Calculated properties

Crystal, Symmetry, Theory, Remark, Result
Hf3GeC, Cmcm, r2SCAN, -, total magnetic moment per formula unit 0.00 μB
Ir-Co-Cu-Al compound Ir4CoCu4Al7, Cmm2, LDA, another spin order may be lower, magnetic moment per formula unit 1.94 μB
ScCrF5 (scandium chromium fluoride), P21/m, r2SCAN+U, the magnetic order is undecided, net magnetic moment 4.00 μB/formula unit
Mn-Ru-Pt-Ni compound MnRu2PtNi4, P4/mmm, vdW-DF-cx, another spin order may be lower, total spin moment 1.69 μB/formula unit